DFT results

DFT (r2SCAN) predicts that WMoCr [P3m1] has a modulus of elasticity in shear of 133 GPa, a modulus of elasticity of 342 GPa, a ν of 0.29, a ρ of 12.8 g/cm³, a bulk modulus B of 267 GPa and a universal anisotropy factor A_U of 0.20.
DFT (r2SCAN) gives La2Pt6SnB [R-3m, No. 166] a modulus of elasticity in shear of 49.2 GPa, a modulus of elasticity of 132 GPa, a ν of 0.34, a ρ of 13.5 g/cm³, a bulk modulus B of 137 GPa and a universal anisotropy factor A_U of 0.39.
DFT (r2SCAN) gives Sc2HfAl9 [P4/mmm, No. 123] a modulus of elasticity in shear of 76.8 GPa, a modulus of elasticity of 184 GPa, a ν of 0.19, a ρ of 4.18 g/cm³, a bulk modulus B of 100 GPa and a universal anisotropy factor A_U of 0.00.
r2SCAN+U predicts that LiAl(CO3)2 [R-3, No. 148] has a modulus of elasticity in shear of 59 GPa and a modulus of elasticity of 144 GPa.
DFT (r2SCAN) predicts that Mg2PSe [R3m, No. 160] has a modulus of elasticity in shear of 38.8 GPa, a modulus of elasticity of 97.6 GPa, a ν of 0.26, a ρ of 3.35 g/cm³, a bulk modulus B of 67.4 GPa and a universal anisotropy factor A_U of 0.44.
r2SCAN+rVV10 predicts that Rb2SrF4 [Pbam] has a modulus of elasticity in shear of 14 GPa and a modulus of elasticity of 36 GPa.
DFT (r2SCAN) gives Sc2In2N [R-3m, No. 166] a modulus of elasticity in shear of 39.9 GPa, a modulus of elasticity of 105 GPa, a ν of 0.31, a ρ of 5.83 g/cm³, a bulk modulus B of 90.7 GPa and a universal anisotropy factor A_U of 2.9.
DFT (r2SCAN) predicts that Hf2ZrNi2Pt2As4 [Pm, No. 6] has a modulus of elasticity in shear of 59.6 GPa, a modulus of elasticity of 157 GPa, a ν of 0.31, a ρ of 11.1 g/cm³ and a bulk modulus B of 138 GPa.